rhombohedral ZnTiO$_{3}$(0001)/hexagonal CdSe(0001)B, lattice match 2 / r2SCAN+rVV10 / work of separation W$_{sep}$: 0.962 J/m² / shortest interatomic distance across the interface: 2.20 Å / interfacial dipole: 0.199 eV